First-principles data

compound  symmetry  theory  bulk modulus [GPa]
Pd4AgAu3  P2/m, #10  DFT-r2SCAN  161
CdSbP  C2  B3LYP  32
NaAuI6  P-1, #2  r²SCAN+rVV10  9
SbSiTe3  R-3, #148  r²SCAN+rVV10  24
Ag2CoAlF7  P-1  r²SCAN+U  80
V2O(PO4)  I41/amd, #141  DFT-r2SCAN  179
AlSc2In3N6  P3m1, #156  PET-OMat-S (machine-learned potential)  180
V2CoIr  P4/mmm  DFT-r2SCAN  243